First-principles data

## hexagonal boron nitride
r2SCAN+rVV10 results
CBM effective mass: 0.54 mₑ

## Al<sub>8</sub>La<sub>7</sub>O<sub>24</sub>Y (#221)
HSE results
calculated band gap including spin-orbit coupling: 4.78 eV